{"compound": "hexagonal tungsten trioxide", "space_group": "P6/mmm", "method": "r2SCAN", "ratio of bulk to shear moduli (K/G)": 1.58, "longitudinal elastic wave velocity (vl) [km/s]": 7.45, "shear-wave speed cs [km/s]": 4.36, "average sound velocity [km/s]": 4.84, "T_Debye [K]": 585, "minimum lattice thermal conductivity κ_min [W/m·K]": 1.5, "experimental value": "WO3 (phase not stated): Debye temperature = 380 K (1 to 55 K, calorimetric, heat capacity)"}
{"compound": "Ga5AlP2As4", "space_group": "R3", "method": "r2SCAN", "calculated energy gap [eV]": 1.31}
{"compound": "Li2Cr(AsO4)(CO3)", "space_group": "P21/m", "method": "r2SCAN+U", "ΔHf [eV/atom]": -1.94}
{"compound": "rocksalt lead selenide", "space_group": "Fm-3m", "system": "free carriers (electrons)", "method": "r2SCAN with spin–orbit coupling", "remark": "The undoped crystal's own electrons and holes change the coefficient by 10 μV/K or more up to 10¹⁸ per cm³ at 300 K, up to 10¹⁹ at 600 K and up to 10¹⁹ at 900 K, and the second set's often at heavier doping and lower temperature too. Those values hang on the gap, and on giving electrons and holes the same relaxation time. r2SCAN usually makes a gap too narrow. HSE06 gives these bands a gap of 0.14 eV", "Seebeck coefficient (1e+18 cm⁻³ doping, 300 K) [μV K⁻¹]": -166, "Seebeck coefficient (1e+19 cm⁻³ doping, 300 K) [μV K⁻¹]": -108, "Seebeck coefficient (1e+20 cm⁻³ doping, 300 K) [μV K⁻¹]": -51}
{"compound": "LaNiSi", "space_group": "P63/mmc", "method": "r2SCAN", "wavelength of the dip in R(λ) [nm]": 630, "reflectance at the local minimum of the reflection spectrum [%]": 45}
{"compound": "Zn2MnSnO6", "space_group": "P1", "method": "r2SCAN+U+rVV10", "calculated density [g/cm³]": 6.12, "signed distance to the hull of all other phases (positive above) [meV per atom]": 52}
{"compound": "triclinic RhCu2Cl6", "space_group": "P-1", "method": "HSE06", "calculated energy gap [eV]": 0.00}
{"compound": "orthorhombic Rh3Li", "space_group": "Imm2", "method": "r2SCAN", "phonon energy ħω below which 50% of the resistivity ρ(77 K) arises [meV]": 17}